Computed values

When Al incorporated on the Co sublattice in marcasite-type cobalt diselenide (1 out of 8) is calculated with r²SCAN, the a-axis length is 4.935 Å, the unit cell dimension b is 5.860 Å, the c-axis lattice parameter is 3.621 Å, the average nearest-neighbor distance at the 6-coordinate dopant site is 2.501 Å and the relative change in volume per atom is 2.668 %.
We ran HSE on a neutral In-site vacancy (site 5 of 6) in AlIn6As2Sb5 in #8 (42-atom supercell, elemental reference states) (remark: doubtful: it includes the strain energy of another functional's geometry) and found that its energy of formation is 3.3 eV.
When Pd5AuAs2 in Immm is calculated with r²SCAN, the colour parameter L* is 80, the color coordinate a* is 3, the b* is 9 and the C* is 10.
When the (001) surface plane of Y4N2Te3 in #14 (Te-terminated, with 2 Te beneath) is calculated with r2SCAN+rVV10, the perpendicular relaxation of the outermost tellurium atoms away from the slab's central plane is 0.71 Å.
We ran r²SCAN on SnInMg14 in #123 and found that its shortest Mg–In bond length is 3.15 Å, its Mg–Mg nearest-neighbor distance is 3.15 Å and its shortest Mg–Sn bond length is 3.16 Å.
We ran r²SCAN on a film of largely disordered Y3Rh on amorphous ZrO2, with 7 interfacial O atoms per nm² (remark: a learned potential made the glass) and found that its metal work function after separation from the dielectric is 3.120 eV.
We ran r²SCAN on SnPd6Ba2B in #166 and found that its partial DOS of Ba 5d states at E_F per eV and Ba atom is 0.50, its partial DOS of Pd 4d states at E_F per eV and Pd atom is 0.32, its partial DOS of Sn 5s states at E_F per eV and Sn atom is 0.031, its partial DOS of Sn 5p states at E_F per eV and Sn atom is 1.08 and its partial DOS of B 2p states at E_F per eV and B atom is 0.57.
We ran r²SCAN on a neutral Co vacancy in CoNi2Cu in P4/mmm (32-atom cell) and found that its mean radial shift ⟨Δr⟩ of the defect's first neighbours (negative if inward) is -0.036 Å and its largest displacement of a host atom is 0.041 Å.